DFT results

formula, symmetry, functional, result
tetragonal KBH₄ (potassium tetrahydridoborate), "P4̄m2, no. 115", r²SCAN, unit cell volume 71.70 Å³; number of atoms in the cell 6
LaHoAl4, P6/mmm, r²SCAN, unit cell volume (6 atoms) 134.3 Å³; volume per atom 22.39 Å³
orthorhombic Mg-Pb compound MgPb, "Pmma, no. 51", r²SCAN, volume of the conventional unit cell (4 atoms) 102.2 Å³
orthorhombic Sc-Zr-Ru-Ir compound ScZrRuIr, "Imm2, no. 44", r2SCAN+SOC, volume of the unit cell (8 atoms) 135.9 Å³